Within r²SCAN+U, Co2ZnO4 in #227 (300 K) is found to have a cubic anharmonicity of the forces at classical thermal amplitudes as a percentage of the harmonic term of 13, a Γ_4ph as a percentage of Γ_total for heat-carrying phonons of 4 and a tunnelling contribution as a percentage of thermal conductivity of 1.
Within r²SCAN+rVV10, Y2SrSe4 in #63 (600 K) is found to have a cubic anharmonicity of the forces at classical thermal amplitudes as a percentage of the harmonic term of 27, a Γ_4ph as a percentage of Γ_total for heat-carrying phonons of 25 and a tunnelling contribution as a percentage of thermal conductivity of 26.
Cr4InNiS8 in #216 (300 K) was studied in r²SCAN, where its cubic anharmonicity of the forces at classical thermal amplitudes as a percentage of the harmonic term equals 17, its Γ_4ph as a percentage of Γ_total for heat-carrying phonons equals 7 and its tunnelling contribution as a percentage of thermal conductivity equals 2.
Al3Ca3SbSi2O14 in #150 (600 K) was studied in r²SCAN, where its cubic anharmonicity of the forces at classical thermal amplitudes as a percentage of the harmonic term equals 20, its Γ_4ph as a percentage of Γ_total for heat-carrying phonons equals 28 and its tunnelling contribution as a percentage of thermal conductivity equals 65.
Within r²SCAN, AgPtIrO6 in P-31c (at 600 K) is found to have a cubic anharmonicity of the forces at classical thermal amplitudes as a percentage of the harmonic term of 22, a Γ_4ph as a percentage of Γ_total for heat-carrying phonons of 13 and a tunnelling contribution as a percentage of thermal conductivity of 9.
Within r²SCAN+rVV10, La2ZnS4 in Pnma (at 600 K) is found to have a cubic anharmonicity of the forces at classical thermal amplitudes as a percentage of the harmonic term of 30, a Γ_4ph as a percentage of Γ_total for heat-carrying phonons of 16 and a tunnelling contribution as a percentage of thermal conductivity of 22.
Within r²SCAN+rVV10, Ba2MnSe3 in Pnma (at 600 K) is found to have a cubic anharmonicity of the forces at classical thermal amplitudes as a percentage of the harmonic term of 30, a Γ_4ph as a percentage of Γ_total for heat-carrying phonons of 12 and a tunnelling contribution as a percentage of thermal conductivity of 18.
PtCa3O6 in #148 (300 K) was studied in r²SCAN, where its cubic anharmonicity of the forces at classical thermal amplitudes as a percentage of the harmonic term equals 15, its Γ_4ph as a percentage of Γ_total for heat-carrying phonons equals 3 and its tunnelling contribution as a percentage of thermal conductivity equals 5.
Within r²SCAN, Sc4SrSi5O17 in #11 (600 K) is found to have a cubic anharmonicity of the forces at classical thermal amplitudes as a percentage of the harmonic term of 19, a Γ_4ph as a percentage of Γ_total for heat-carrying phonons of 15 and a tunnelling contribution as a percentage of thermal conductivity of 40.
FeSbO2F2 in #15 (600 K) was studied in r²SCAN+U, where its cubic anharmonicity of the forces at classical thermal amplitudes as a percentage of the harmonic term equals 23, its Γ_4ph as a percentage of Γ_total for heat-carrying phonons equals 11 and its tunnelling contribution as a percentage of thermal conductivity equals 17.
NbAg3Te2Se2 in #35 (600 K) was studied in r²SCAN+rVV10, where its cubic anharmonicity of the forces at classical thermal amplitudes as a percentage of the harmonic term equals 30, its Γ_4ph as a percentage of Γ_total for heat-carrying phonons equals 41 and its tunnelling contribution as a percentage of thermal conductivity equals 10.
In(TeO3)F in P21/c (at 300 K) was studied in r²SCAN+rVV10, where its cubic anharmonicity of the forces at classical thermal amplitudes as a percentage of the harmonic term equals 15, its Γ_4ph as a percentage of Γ_total for heat-carrying phonons equals 7 and its tunnelling contribution as a percentage of thermal conductivity equals 9.
talc (Mg3Si4O12H2) in #2 (300 K) was studied in r²SCAN+rVV10, where its cubic anharmonicity of the forces at classical thermal amplitudes as a percentage of the harmonic term equals 14.
Within r²SCAN, CrZnO4 in #63 (600 K) is found to have a cubic anharmonicity of the forces at classical thermal amplitudes as a percentage of the harmonic term of 19, a Γ_4ph as a percentage of Γ_total for heat-carrying phonons of 16 and a tunnelling contribution as a percentage of thermal conductivity of 21.
SnCdTl2Te4 in #121 (300 K) was studied in r²SCAN+rVV10, where its cubic anharmonicity of the forces at classical thermal amplitudes as a percentage of the harmonic term equals 22, its Γ_4ph as a percentage of Γ_total for heat-carrying phonons equals 27 and its tunnelling contribution as a percentage of thermal conductivity equals 18.
Within r²SCAN+U, FeInTeO6 in P42nm (at 300 K) is found to have a cubic anharmonicity of the forces at classical thermal amplitudes as a percentage of the harmonic term of 13, a Γ_4ph as a percentage of Γ_total for heat-carrying phonons of 3 and a tunnelling contribution as a percentage of thermal conductivity of 3.
Within r²SCAN, Sn3Ca2O8 in #12 (600 K) is found to have a cubic anharmonicity of the forces at classical thermal amplitudes as a percentage of the harmonic term of 21, a Γ_4ph as a percentage of Γ_total for heat-carrying phonons of 6 and a tunnelling contribution as a percentage of thermal conductivity of 9.
Within r²SCAN, Nd2HgO4 in C2/m (at 300 K) is found to have a cubic anharmonicity of the forces at classical thermal amplitudes as a percentage of the harmonic term of 17, a Γ_4ph as a percentage of Γ_total for heat-carrying phonons of 5 and a tunnelling contribution as a percentage of thermal conductivity of 4.
Within r²SCAN+rVV10, Al5AgSe8 in #111 (300 K) is found to have a cubic anharmonicity of the forces at classical thermal amplitudes as a percentage of the harmonic term of 18, a Γ_4ph as a percentage of Γ_total for heat-carrying phonons of 14 and a tunnelling contribution as a percentage of thermal conductivity of 6.
KGe3As3 in #62 (300 K) was studied in r²SCAN+rVV10, where its cubic anharmonicity of the forces at classical thermal amplitudes as a percentage of the harmonic term equals 16, its Γ_4ph as a percentage of Γ_total for heat-carrying phonons equals 10 and its tunnelling contribution as a percentage of thermal conductivity equals 4.
BaP4Te2 in Pnma (at 300 K) was studied in r²SCAN+rVV10, where its cubic anharmonicity of the forces at classical thermal amplitudes as a percentage of the harmonic term equals 17, its Γ_4ph as a percentage of Γ_total for heat-carrying phonons equals 12 and its tunnelling contribution as a percentage of thermal conductivity equals 7.
Zr2ZnCaN4 in #63 (300 K) was studied in r²SCAN, where its cubic anharmonicity of the forces at classical thermal amplitudes as a percentage of the harmonic term equals 13, its Γ_4ph as a percentage of Γ_total for heat-carrying phonons equals 18 and its tunnelling contribution as a percentage of thermal conductivity equals 19.
infinite-layer CuCaO2 (300 K) was studied in r²SCAN, where its cubic anharmonicity of the forces at classical thermal amplitudes as a percentage of the harmonic term equals 19, its Γ_4ph as a percentage of Γ_total for heat-carrying phonons equals 14 and its tunnelling contribution as a percentage of thermal conductivity equals 3.
MnZnSi2O6 in #15 (300 K) was studied in r²SCAN+U, where its cubic anharmonicity of the forces at classical thermal amplitudes as a percentage of the harmonic term equals 14, its Γ_4ph as a percentage of Γ_total for heat-carrying phonons equals 8 and its tunnelling contribution as a percentage of thermal conductivity equals 11.